Computed values

formula  space group  case  method  result
kagome iron germanide  -  -  DFT-r2SCAN  298 K rms displacement ⟨u_c²⟩^(1/2) of iron atoms 0.070 Å; u_rms of Fe perpendicular to c at 298 K 0.067 Å; 298 K rms displacement ⟨u_c²⟩^(1/2) of germanium atoms 0.080 Å; u_rms of Ge perpendicular to c at 298 K 0.082 Å
Y₆PtTe₅  C2/m, monoclinic  -  r2SCAN+rVV10  ħω_p 1.28 eV; root-mean-square Fermi velocity 2.76 ×10⁵ m/s; ρ_0λ product 92.0 ×10⁻¹⁶ Ω m²; lowest plasma frequency ω_p 1.21 eV; maximum Drude plasma frequency 1.35 eV; electrical resistivity times electron mean free path (ρ·λ) for transport along the best axis 82.2 ×10⁻¹⁶ Ω m²
CaZrPI  R3m, rhombohedral  at the lattice parameters of SrZrPI  DFT-PBEsol  Fermi velocity averaged over the Fermi surface 1.744 10⁵ m/s
Sr₂LaPd₄Ge₄  Immm, orthorhombic  -  DFT-r2SCAN  real part ε_1 of the complex permittivity for 633 nm light -5.3; imaginary dielectric function ε_2(633 nm) 11
SrYAgSe₃  Cmcm, orthorhombic  -  r2SCAN+rVV10  elastic tensor component C44 3.0 GPa; elastic tensor component C55 27.7 GPa; elastic tensor component C66 37.9 GPa
Na (110) [Im3̄m]/Tl (0001) [P6₃/mmc]  -  -  r2SCAN+rVV10  work of separation 0.776 J/m2; shortest nearest-neighbour distance across the interface 3.09 Å; work function of the film minus that of the substrate -0.733 eV
TeSe₂  C2/m, monoclinic  -  r2SCAN+rVV10  elastic tensor component C46 -6.3 GPa
MgB₂O₄ (magnesium metaborate)  C2/c, monoclinic  -  DFT-HSE06  calculated energy band gap 8.87 eV
Rb2Y2SeS3  P3m1  -  r2SCAN+rVV10  ab-plane hole mass 0.65 m0
Zr₆N(0001) surface  P3̄1m, trigonal  terminated by 3 Zr, with N beneath  DFT-r2SCAN  E_vac − E_F 4.27 eV
Ra₂PCl  R3̄m, rhombohedral  -  r2SCAN+rVV10  calculated E_g^dir 1.39 eV; bandgap calculated with spin–orbit coupling (SOC) 1.26 eV
Li₂Cd₂O₃  C2/m, monoclinic  -  r2SCAN shifted to the HSE06 gap  long-wavelength limit of the optical refractive index n_∞ 2.06; electronic contribution to the dielectric constant 4.26; real part of the complex refractive index at 589 nm 2.18; Δn (long-wavelength limit) 0.134; Δn(589 nm) 0.172; absorption threshold for vertical transitions at α = 1 μm⁻¹ 2.63 eV
SrTe (100) [Fm3̄m]/HfO₂ (111̄) [P2₁/c]  -  -  r2SCAN+rVV10  work of separation 0.624 J/m2; shortest nearest-neighbour distance across the interface 2.42 Å; interfacial dipole shift -0.376 eV
Ta3NbW4  P4/mmm  -  LAK  calculated energy band gap 0.00 eV
AgAlSe₂ (101) [I4̄2d]/RuSe₂ (100) [Pa3̄] heterointerface  -  -  r2SCAN+rVV10 with HSE06 band edges  VBO (film relative to the substrate) -0.07 eV; CBO (film relative to the substrate) 1.02 eV
K₂YF₅ (potassium yttrium pentafluoride)  Pnma, orthorhombic  absolute temperature 300 K  DFT-r2SCAN  phononic part of the thermal conductivity 1.3 W/(m K); isotope-pure lattice thermal conductivity (LTC) 1.3 W/(m K); lattice thermal conductivity including grain-boundary scattering (100 nm grains) 1.2 W/(m K); thermal diffusivity of the lattice 0.56 mm²/s; isochoric volumetric heat capacity 2.34 MJ/(m³ K); specific-heat-weighted anharmonic phonon linewidth in percent of frequency 5.0